Computed values

| crystal | symmetry | functional | remark | electron band mass [m₀] |
|---|---|---|---|---|
| Sn4ZrS10 | C2/m, #12 | r²SCAN+D3(BJ) | doubtful | 1.36 |
| ordered W0.875Mo0.125Se2 | P-6m2, #187 | r²SCAN+rVV10 | - | 0.70 |